1. B2 AgZn, (111) facet, Zn termination above Ag: DFT (r2SCAN) work function 4.2 eV
2. Li2PuMo2O10 (P-1): r²SCAN+U field gradient Vzz (Li) 0.109 ×10²¹ V/m², field gradient's asymmetry (Li) 0.54, quadrupole coupling size (Li) 0.105 MHz, highest NQR line (Li) 0.055 MHz, field gradient Vzz (Mo) 3.46 ×10²¹ V/m², field gradient's asymmetry (Mo) 0.67
3. La₆Mg₂₃Ge (lanthanum magnesium germanide) (Fm-3m, cubic): DFT (r2SCAN) unscreened plasma energy of free electrons 2.08 eV, lowest plasmon 10.91 eV, plasmonic quality −ε1/ε2 at 633 nm 0.62, sunlight absorbed by an opaque piece 33 %, daylight through a 10 nm film 24 %, mean interband ε2 from 800 to 2500 nm 53
4. SrRu₂SiP (I4mm, tetragonal): PET-OMat-S (machine-learned potential) elastic constant C44 60.99 GPa, Poisson's ratio (Hill average) 0.174, longitudinal speed of sound in a polycrystal 5.130 km/s, transverse speed of sound in a polycrystal 3.223 km/s, elastic Debye temperature 401.4 K
5. intermetallic Ba₅Ga₅Bi (P-6m2, hexagonal): DFT (r2SCAN) net magnetic moment 0.0 μB/atom
6. intermetallic Sc₂RuIr, thin (110)-oriented layer, about 9 Å thick, with Pt for the outermost Ir: BEEF-vdW calculated band gap 0.0 eV
7. LiAlSi2As4 (P-42c): hybrid DFT (HSE06) calculated band gap 1.1 eV
8. YSO (Cmce, orthorhombic): DFT (PBEsol) volume 16 Å³/atom
9. intermetallic BaIn₂GaSn (Imm2, orthorhombic): DFT (r2SCAN) plasma frequency 4.60 eV, rms Fermi velocity 9.48 ×10⁵ m/s, resistivity times mean free path 23.6 ×10⁻¹⁶ Ω m², lowest plasma frequency 1.86 eV, highest plasma frequency 6.27 eV, resistivity times mean free path along best axis 13.3 ×10⁻¹⁶ Ω m²
10. Ir₃Si₅ (iridium silicide) (P2₁/c, monoclinic), Ga_{Si} defect, site 4e at 0.45 0.22 0.31: r²SCAN with HSE06 band edges transition level above valence band (0/-1) 0.01 eV, transition level below conduction band (0/-1) 1.49 eV
11. Ge/AlAs0.25P0.4375Sb0.3125 on Ge(110): HSE06 + SOC hole barrier from the first layer into the second 0.780 eV, calculated first layer's gap 0.716 eV, calculated second layer's gap 1.331 eV
12. MgI₂ (magnesium iodide), nanosheet: DFT (LDA) ionization energy 6.5 eV